Calculated properties

r2SCAN+U gives Co2(PO4)(OH) (Pnnm) a magnetic moment per formula unit of 0.00 μB.
r²SCAN predicts that Co2NiRu5 (I4/mmm) (remark: another spin order may be lower) has a magnetic moment per formula unit of 3.48 μB.